DFT results

| compound | symmetry | method | result |
|---|---|---|---|
| ordered AuGa$_{0.5}$Al$_{0.5}$Se$_{2}$ | No. 121 | vdW-DF-cx | unit cell volume 398.4 Å³; number of atoms in the cell 16 |
| Ga$_{13}$Cs$_{3}$As$_{10}$ | No. 148 | r²SCAN+rVV10 | unit cell volume (hexagonal axes) 3774 Å³; number of atoms in the cell 156 |
| cubic perovskite strontium titanate | - | PET-OMat (a learned potential that was trained on PBE), at its own relaxed structure and not DFT's | unit cell volume 61.30 Å³; number of atoms in the cell 5 |
| Sc2Mn3Co | Cmcm | r²SCAN | unit cell volume 375.8 Å³; number of atoms in the cell 24; volume per atom 15.66 Å³ |